First-principles data

NiV9O15 (space group P-1) by r2SCAN+rVV10 => unit cell volume 491.0 Å³, number of formula units Z 2
TaNb2Ag6In3 (space group Cmmm) by r2SCAN+D3(BJ)+SOC => volume of the unit cell (Z = 2) 434.6 Å³
Fe4CoNiPd2Al8 (space group P4/mmm) by r2SCAN+rVV10 => cell volume (16 atoms) 200.3 Å³, volume per atom 12.52 Å³
Ti2V3Pd (space group R-3m) by MACE-MPA-0 (machine-learned potential) => unit cell volume (hexagonal axes) 272.2 Å³, number of atoms in the cell 18, volume per atom 15.12 Å³
ZrCl4 (space group P2/c) by PET-MAD-S 1.6+D3(BJ) (machine-learned potential) => unit cell volume (10 atoms) 273.7 Å³
BaInCrF7 (space group C2/c) by PBE+U => unit cell volume 621.2 Å³, number of atoms in the cell 40, volume per atom 15.53 Å³
LaCu4GeP2 (space group P4/nmm) by DFT (r2SCAN) => volume of the conventional unit cell 252.3 Å³, number of atoms in the cell 16
Y2CrN3 (space group Immm) by DFT (PBEsol) => cell volume (12 atoms) 148.2 Å³, volume per atom 12.35 Å³
OsPtAl2 (space group P4/mmm) by DFT (r2SCAN) => cell volume 54.80 Å³, number of atoms in the cell 4, volume per atom 13.70 Å³
Cs2Pb2O3 (space group I2_13) by hybrid DFT (HSE06) => unit cell volume 772.2 Å³, number of atoms in the cell 28
Rh (space group I4/mmm) by PET-OMat-S (machine-learned potential) => volume of the conventional unit cell (2 atoms) 28.83 Å³
MoRu3 (space group Pmm2) by DFT (PBEsol) => volume of the unit cell 55.17 Å³, number of formula units Z 1
BaSr2Cd3Sb4 (space group I-42d) by r2SCAN+rVV10 => volume of the unit cell (40 atoms) 1210 Å³
LaTi2CoPd (space group I4mm) by hybrid DFT (HSE06) => unit cell volume (Z = 2) 190.9 Å³
PbMg2Cl6 (space group P-31m) by LAK => unit cell volume (Z = 1) 227.4 Å³
PbCdGeTe4 (space group I-4) by DFT (PBEsol) => volume of the unit cell (Z = 2) 501.8 Å³
AlSb by DFT (r2SCAN) => unit-cell volume (Z = 4) 236.4 Å³
VTaGe (space group P-62m) by DFT (r2SCAN) => unit cell volume (Z = 3) 138.5 Å³
Cu3In2AlO6 (space group C2/m) by DFT (PBE) => volume of the unit cell (Z = 2) 308.0 Å³, volume per atom 12.83 Å³
Au5Sn (space group C2/m) by DFT (r2SCAN) => unit-cell volume 221.0 Å³, number of formula units Z 2
NH4HCO2 (space group Pc) by r2SCAN+rVV10 => unit cell volume (Z = 2) 150.3 Å³
In (space group I4/mmm) by PBE+D3(BJ) => cell volume (2 atoms) 52.78 Å³
NaRhSe2 (space group P-3m1) by DFT (r2SCAN) => conventional cell volume 81.44 Å³, number of atoms in the cell 4
CsCl-type ScAl by revTPSS => volume of the conventional unit cell 37.74 Å³, number of atoms in the cell 2
K3Au3Bi2 (space group P63mc) by r2SCAN+rVV10 => unit cell volume (16 atoms) 557.8 Å³
LaIrCu (space group P-6m2) by PET-OMat-S (machine-learned potential) => conventional cell volume (3 atoms) 63.61 Å³
Fr3CaMn2F9 (space group P-3m1) by r2SCAN+U => conventional cell volume 262.2 Å³, number of atoms in the cell 15, volume per atom 17.48 Å³
Sr3Pt4Sb4 (space group Immm) by r2SCAN+rVV10 => unit cell volume 559.5 Å³, number of atoms in the cell 22, volume per atom 25.43 Å³
Cd17Br32 (space group R-3) by r2SCAN+rVV10 => unit cell volume (hexagonal axes, 147 atoms) 4026 Å³
TiGe (space group F-43m) by PET-OMat-S (machine-learned potential) => volume of the unit cell (Z = 4) 199.9 Å³
Zr4Ta2Si3C2 (space group C2) by HSE03+SOC => unit-cell volume (22 atoms) 371.3 Å³, volume per atom 16.88 Å³
LaYO2I2 (space group Imma) by r2SCAN+D3(BJ) => unit-cell volume (24 atoms) 604.3 Å³